Simulation summary

Within r2SCAN, BeO (P42/mnm) (temperature: 300, grain: 20) is found to have a maximum directional lattice thermal conductivity at 300 K from the Boltzmann transport equation with r2SCAN of 300.47 W/(m·K), a directionally averaged lattice thermal conductivity κ<sub>l</sub> at 300 K for a monoisotopic composition (Peierls–Boltzmann equation, r2SCAN) of 208.60 W/(m·K), a proportion of heat-carrying phonon scattering due to four-phonon interactions in an r2SCAN BTE calculation at 300 K of 4.1 %, a κ-weighted median phonon MFP (r2SCAN, BTE, 300 K) of 106.3 nm, an a-axis lattice thermal conductivity at 300 K (r2SCAN, phonon BTE) of 160.13 W/(m·K) and a b-axis lattice thermal conductivity at 300 K from the Boltzmann transport equation with r2SCAN of 160.13 W/(m·K). As measured, BeO (bromellite, P63mc) has a thermal conductivity of 370 W/(m K) (in the basal plane).
AuBaO<sub>2</sub> (C2/m, #12) was studied in r2SCAN, where its maximum directional lattice thermal conductivity at 300 K from the Boltzmann transport equation with r2SCAN equals 5.20 W/(m·K).
Within r2SCAN, ZnGeAsP (Cc) (temperature: 300) is found to have a maximum directional lattice thermal conductivity at 300 K from the Boltzmann transport equation with r2SCAN of 24.00 W/(m·K), a directionally averaged lattice thermal conductivity κ<sub>l</sub> at 300 K for a monoisotopic composition (Peierls–Boltzmann equation, r2SCAN) of 23.51 W/(m·K), a proportion of heat-carrying phonon scattering due to four-phonon interactions in an r2SCAN BTE calculation at 300 K of 7.6 %, a κ-weighted median phonon MFP (r2SCAN, BTE, 300 K) of 261.0 nm, an a-axis lattice thermal conductivity at 300 K (r2SCAN, phonon BTE) of 22.74 W/(m·K) and a b-axis lattice thermal conductivity at 300 K from the Boltzmann transport equation with r2SCAN of 21.27 W/(m·K).
Al<sub>5</sub>Ga<sub>3</sub>O<sub>12</sub> (Cm, #8) (temperature: 300) was studied in r2SCAN, where its maximum directional lattice thermal conductivity at 300 K from the Boltzmann transport equation with r2SCAN equals 33.70 W/(m·K), its directionally averaged lattice thermal conductivity κ<sub>l</sub> at 300 K for a monoisotopic composition (Peierls–Boltzmann equation, r2SCAN) equals 22.83 W/(m·K), its proportion of heat-carrying phonon scattering due to four-phonon interactions in an r2SCAN BTE calculation at 300 K equals 2.8 %, its κ-weighted median phonon MFP (r2SCAN, BTE, 300 K) equals 83.7 nm, its a-axis lattice thermal conductivity at 300 K (r2SCAN, phonon BTE) equals 15.70 W/(m·K) and its b-axis lattice thermal conductivity at 300 K from the Boltzmann transport equation with r2SCAN equals 33.70 W/(m·K).
Tl<sub>3</sub>KTe<sub>2</sub>SeS (P2<sub>1</sub>, #4) (temperature: 300) was studied in r²SCAN+rVV10, where its maximum directional lattice thermal conductivity at 300 K from the Boltzmann transport equation with r2SCAN equals 0.56 W/(m·K), its directionally averaged lattice thermal conductivity κ<sub>l</sub> at 300 K for a monoisotopic composition (Peierls–Boltzmann equation, r2SCAN) equals 0.35 W/(m·K), its proportion of heat-carrying phonon scattering due to four-phonon interactions in an r2SCAN BTE calculation at 300 K equals 28.1 %, its κ-weighted median phonon MFP (r2SCAN, BTE, 300 K) equals 5.1 nm, its a-axis lattice thermal conductivity at 300 K (r2SCAN, phonon BTE) equals 0.56 W/(m·K) and its b-axis lattice thermal conductivity at 300 K from the Boltzmann transport equation with r2SCAN equals 0.25 W/(m·K).
MgZn2N2 (P-3m1) was studied in r2SCAN, where its maximum directional lattice thermal conductivity at 300 K from the Boltzmann transport equation with r2SCAN equals 3.77 W/(m·K).
Sr<sub>2</sub>Cs<sub>2</sub>SbAsO<sub>6</sub> (P-3, #147) was studied in r2SCAN, where its maximum directional lattice thermal conductivity at 300 K from the Boltzmann transport equation with r2SCAN equals 1.61 W/(m·K).
Within r2SCAN, HfCa<sub>6</sub>O<sub>8</sub> (Fm-3m, #225) is found to have a maximum directional lattice thermal conductivity at 300 K from the Boltzmann transport equation with r2SCAN of 7.53 W/(m·K) and a ratio of lattice thermal conductivity to coefficient of linear thermal expansion at 300 K (r2SCAN) of 0.68 MW/m.
AgLaCa<sub>2</sub>F<sub>8</sub> (P4/mmm, #123) (temperature: 300) was studied in r2SCAN, where its maximum directional lattice thermal conductivity at 300 K from the Boltzmann transport equation with r2SCAN equals 2.93 W/(m·K), its directionally averaged lattice thermal conductivity κ<sub>l</sub> at 300 K for a monoisotopic composition (Peierls–Boltzmann equation, r2SCAN) equals 2.89 W/(m·K), its proportion of heat-carrying phonon scattering due to four-phonon interactions in an r2SCAN BTE calculation at 300 K equals 11.2 %, its κ-weighted median phonon MFP (r2SCAN, BTE, 300 K) equals 15.7 nm, its a-axis lattice thermal conductivity at 300 K (r2SCAN, phonon BTE) equals 2.93 W/(m·K) and its b-axis lattice thermal conductivity at 300 K from the Boltzmann transport equation with r2SCAN equals 2.93 W/(m·K).
In<sub>2</sub>Mg<sub>2</sub>S<sub>5</sub> (P-3m1, #164) was studied in r²SCAN+rVV10, where its maximum directional lattice thermal conductivity at 300 K from the Boltzmann transport equation with r2SCAN equals 7.93 W/(m·K).